crystal & space group & case & method & result \\
\hline
Ba3ZnO4 & R-3c & - & r²SCAN+rVV10 & theoretical band gap 2.46 eV \\
Pr$_3$Nd$_2$Pt$_2$Bi & I$\bar{4}$2m, no. 121 & - & r2SCAN meta-GGA & shear modulus 20 GPa; Young's modulus 55 GPa \\
BaSr$_2$(AsO$_4$)$_2$ & R$\bar{3}$m, no. 166 & electron carriers & HSE06 with spin–orbit coupling & Seebeck coefficient at 600 K (doping 1e+18 per cm³) -467 μV/K; Seebeck coefficient at 600 K (doping 1e+19 per cm³) -273 μV/K; Seebeck coefficient at 600 K (doping 1e+20 per cm³) -106 μV/K \\
Cl & P2$_1$/c, no. 14 & - & DD-RSH-CAM & theoretical smallest direct gap 5.172 eV \\